We ran DFT-r2SCAN on Sc3CrC3 (Cmcm) and found that its bulk modulus B_0 is 150 GPa.

We ran r²SCAN+rVV10 on vendidaite (Al2(SO4)(OH)3Cl·6H2O) and found that its elastic constant C46 is 6.5 GPa.

When ZB gallium monoarsenide (under +4.5% shear between [001] and [110]) is calculated with DFT-HSE06, the theoretical energy band gap is 1.06 eV. Measurements on unstrained GaAs (sphalerite, F-43m) find a band gap of 1.43 eV (at Γ).

When Ga2SSe2 (No. 44) is calculated with PET-MAD-S 1.6+D3(BJ) (machine-learned potential), the G_VRH is 23.61 GPa, the VRH-averaged elastic modulus E is 58.29 GPa, the ν_VRH is 0.235, the longitudinal sound velocity v_l (polycrystalline) is 3.836 km/s, the v_t (polycrystal) is 2.259 km/s and the Debye temperature (elastic) is 259.6 K.

When K3Sr2PaTe6 (C2/m) is calculated with r²SCAN+rVV10, the minimum protactinium–tellurium bond distance d_min is 3.03 Å, the minimum strontium–tellurium bond distance d_min is 3.31 Å and the minimum potassium–tellurium bond distance d_min is 3.45 Å.

When Nd2MgGe2 (No. 127) is calculated with DFT-r2SCAN (remark: metallic, and in good metals electrons carry most of the heat), the Wiedemann–Franz electronic thermal conductivity at 300 K is 13 W/(m·K), the bulk/shear modulus ratio is 1.34, the compressional wave velocity is 4.76 km/s, the S-wave velocity V_S is 2.91 km/s, the mean sound velocity v_m is 3.21 km/s, the θ_D is 329 K and the minimum lattice thermal conductivity is 0.70 W/(m·K).

We ran r²SCAN and r²SCAN+rVV10 on Ag2HgSiTe3Se (No. 8) and found that its max. polar LO freq. is 421 cm-1.

When La3RuIn (No. 62) is calculated with DFT-r2SCAN, the V/N is 30.6 A^3/atom.